1. zinc-blende BeS (F-43m), +1% biaxial strain in the (110) plane: OFR2 volume 14.6 Å3/atom
2. wurtzite GaN (P63mc), W on Ga's site: DD-RSH-CAM (remark: further charges may be stable) emission linewidth at 300 K for electron capture by the +3 charge state 0.58 eV
3. cubic PtBe5 (F-43m, cubic): r2SCAN high-frequency dielectric constant ε∞ 20.3, ε0 − ε∞ 11.0, real part of the refractive index 4.50, optical anisotropy Δn 0.000, normal-incidence reflectivity from ε∞ 0.405, electronic part of the polarisability (αel) 10.9 Å³ per formula unit
4. tetragonal CaAuZn3 (I4mm, tetragonal): PET-OMat-S (machine-learned potential) Hill-averaged shear modulus GH 12.53 GPa, E_Hill 35.10 GPa, elastic constant C11 62.86 GPa, elastic constant C12 51.18 GPa, elastic constant C13 58.32 GPa, elastic constant C33 85.77 GPa